ferroelectric NbLiO₃, point defect Ti_Li | r²SCAN with HSE06 band edges (remark: further charges may be stable) | transition level above valence band (+3/+2) 3.91 eV | transition level below conduction band (+3/+2) 1.12 eV
SnAg₂SeS₂ (space group Cmc2₁), point defect N_S | r²SCAN+rVV10 with HSE06 band edges | transition level above valence band (+1/0) 0.15 eV | transition level below conduction band (+1/0) 0.89 eV | transition level above valence band (0/-1) 0.76 eV | transition level below conduction band (0/-1) 0.29 eV
SiSe2 (space group P21/c), Al on Si's site, site 4e at 0.36 0.2 0.36 | DD-RSH-CAM (remark: further charges may be stable) | transition level above valence band (0/-1) 0.99 eV | transition level below conduction band (0/-1) 2.87 eV
Cs₂Te₂ (space group Pbam), point defect Br_Te | DFT-HSE06 | transition level above valence band (+1/0) 0.67 eV | transition level below conduction band (+1/0) 1.16 eV | transition level above valence band (0/-1) 0.81 eV | transition level below conduction band (0/-1) 1.02 eV
monoclinic HfO2 (space group P21/c), Al on Hf's site next to Si on Hf's site | DFT-HSE06 | transition level above valence band (0/-1) 1.00 eV | transition level below conduction band (0/-1) 4.69 eV
wolframite-type InVO4 (space group P2/c), Si on V's site | DFT-HSE06 | transition level above valence band (0/-1) 0.86 eV | transition level below conduction band (0/-1) 2.18 eV
Cd₃Mg₂Se₅ (space group I-4m2), point defect v_Mg | r²SCAN+rVV10 with HSE06 band edges | transition level above valence band (-1/-2) 1.24 eV | transition level below conduction band (-1/-2) 1.01 eV
Au₃SbS₃ (space group R3c), point defect Cl_S | DD-RSH-CAM | transition level above valence band (+1/0) 1.25 eV | transition level below conduction band (+1/0) 0.83 eV | transition level above valence band (0/-1) 1.79 eV | transition level below conduction band (0/-1) 0.29 eV
Sn₂Be₂As₃P (space group C2), point defect Pm_Sn | DFT-HSE06 (remark: 4f levels left out) | transition level above valence band (0/-1) 0.03 eV | transition level below conduction band (0/-1) 1.33 eV
titanite-type TaAlCaO₅, point defect v_O, Wyck. 8f, x/a = 0.19, y/b = 0.44, z/c = 0.91 | r²SCAN with HSE06 band edges | transition level above valence band (+2/0) 4.13 eV | transition level below conduction band (+2/0) 1.41 eV | transition level above valence band (0/-1) 5.09 eV | transition level below conduction band (0/-1) 0.46 eV
HfZrO4 (space group Pc), F on O's site, an ordered alloy | DFT-HSE06 | transition level above valence band (+1/0) 5.26 eV | transition level below conduction band (+1/0) 0.33 eV | transition level above valence band (0/-1) 5.32 eV | transition level below conduction band (0/-1) 0.26 eV
tetragonal SnSrO₃, point defect La_Sr | r²SCAN with HSE06 band edges | transition level above valence band (+1/0) 3.46 eV | transition level below conduction band (+1/0) 0.01 eV
ZnCaOS (space group P6₃mc), Zn-site vanadium | r²SCAN with HSE06 band edges (remark: further charges may be stable) | transition level above valence band (0/-2) 3.94 eV | transition level below conduction band (0/-2) 0.10 eV
Li₃BN₂ (space group P2₁/c), point defect Ce_Li, 4e (0.25, 0.52, 0.5) | r²SCAN with HSE06 band edges (remark: further charges may be stable) | transition level above valence band (0/-2) 4.08 eV | transition level below conduction band (0/-2) 0.62 eV
Ba₂GeO₄ (space group P2₁/c), point defect v_O, 4e (0.15, 0.18, 0.14) | DD-RSH-CAM | transition level above valence band (+2/0) 4.17 eV | transition level below conduction band (+2/0) 3.39 eV
quartz (SiO₂) (space group P3₂21), v_O-As_Si associate | PBE0 | transition level above valence band (0/-1) 5.78 eV
InZn₃CuS₅ (space group P1), point defect Mg_In, Wyckoff position 1a (0.5, 0.06, 0.8) | r²SCAN with HSE06 band edges | transition level above valence band (0/-1) 0.14 eV | transition level below conduction band (0/-1) 2.04 eV
Ba2YAlSe5 (space group P-1), Ba vacancy, site 2i at 0.13 0.48 0.29 | r²SCAN+rVV10 with HSE06 band edges (remark: further charges may be stable) | transition level above valence band (+3/+2) 0.10 eV | transition level below conduction band (+3/+2) 2.44 eV | transition level above valence band (+2/-1) 0.34 eV | transition level below conduction band (+2/-1) 2.19 eV | transition level above valence band (-1/-2) 0.84 eV | transition level below conduction band (-1/-2) 1.70 eV
CuHoS₂ (space group Pnma), point defect Zr_Ho | DFT-HSE06 (remark: further charges may be stable; 4f levels left out) | transition level above valence band (+1/0) 1.79 eV | transition level below conduction band (+1/0) 0.84 eV | transition level above valence band (0/-1) 2.48 eV | transition level below conduction band (0/-1) 0.14 eV
Ca6Sb2AsP (space group P21/c), As vacancy | DFT-HSE06 | transition level above valence band (+3/+2) 0.06 eV | transition level below conduction band (+3/+2) 1.63 eV | transition level above valence band (+2/+1) 0.75 eV | transition level below conduction band (+2/+1) 0.94 eV | transition level above valence band (+1/0) 1.61 eV | transition level below conduction band (+1/0) 0.08 eV
wurtzite GaN (space group P63mc), interstitial Ag | r²SCAN with HSE06 band edges (remark: further charges may be stable) | transition level above valence band (+1/0) 3.17 eV | transition level below conduction band (+1/0) 0.03 eV
TiCaTeO₆ (space group P312), point defect Cr_Ti | r²SCAN with HSE06 band edges | transition level above valence band (+2/+1) 0.69 eV | transition level below conduction band (+2/+1) 3.60 eV | transition level above valence band (+1/0) 1.55 eV | transition level below conduction band (+1/0) 2.74 eV | transition level above valence band (0/-1) 2.73 eV | transition level below conduction band (0/-1) 1.57 eV
SrBa₂TeO₆ (space group R-3), point defect v_Ba | r²SCAN with HSE06 band edges (remark: further charges may be stable) | transition level above valence band (-1/-2) 1.37 eV | transition level below conduction band (-1/-2) 3.91 eV
Al₂Ga₃P₃S₃ (space group Pmm2), point defect O_P, Wyckoff site 2g, x = 0, y = 0.17, z = 0.24 | r²SCAN with HSE06 band edges (remark: further charges may be stable) | transition level above valence band (+1/-1) 1.44 eV | transition level below conduction band (+1/-1) 1.23 eV
pseudowollastonite (CaSiO₃) (space group C2/c), point defect v_Ca, Wyckoff position 4a (0, 0, 0) | r²SCAN with HSE06 band edges (remark: further charges may be stable) | transition level above valence band (-1/-2) 2.24 eV | transition level below conduction band (-1/-2) 4.30 eV
MgCN₂ (space group R-3m), point defect Hᵢ | DFT-HSE06 | transition level above valence band (+1/-1) 2.57 eV | transition level below conduction band (+1/-1) 2.52 eV
MgSnO3 (space group R3c), Mg vacancy | r²SCAN with HSE06 band edges | transition level above valence band (-1/-2) 2.11 eV | transition level below conduction band (-1/-2) 2.03 eV
Bi₂Mg₂Ba (space group P-3m1), point defect Biᵢ | r²SCAN+rVV10 with HSE06 band edges (remark: further charges may be stable) | transition level above valence band (0/-1) 0.96 eV | transition level below conduction band (0/-1) 0.16 eV
Sr₅Ge₂N₆ (space group C2/c), Ge-site vanadium | DFT-HSE06 (remark: further charges may be stable) | transition level above valence band (+1/0) 2.34 eV | transition level below conduction band (+1/0) 0.17 eV
monoclinic Ti₃Bi₄O₁₂, Ti-site vanadium, Wyckoff position 2a (0.58, 0.25, 0.36) | r²SCAN with HSE06 band edges | transition level above valence band (+1/0) 2.27 eV | transition level below conduction band (+1/0) 1.56 eV | transition level above valence band (0/-1) 2.83 eV | transition level above valence band (-1/-2) 3.28 eV
ZnBa₂Ge₂O₇ (space group P-42₁m), point defect Li_Zn | r²SCAN with HSE06 band edges | transition level above valence band (+1/0) 0.25 eV | transition level below conduction band (+1/0) 4.79 eV | transition level above valence band (0/-1) 1.15 eV | transition level below conduction band (0/-1) 3.89 eV
MoPr₂B₂O₉ (space group P-1), point defect v_B, 2i position, fractional coordinates 0.24, 0.75, 0.84 | r²SCAN with HSE06 band edges (remark: further charges may be stable; 4f levels left out) | transition level above valence band (+2/+1) 0.83 eV | transition level below conduction band (+2/+1) 3.91 eV | transition level above valence band (+1/-1) 1.79 eV | transition level below conduction band (+1/-1) 2.94 eV | transition level above valence band (-1/-3) 3.13 eV | transition level below conduction band (-1/-3) 1.61 eV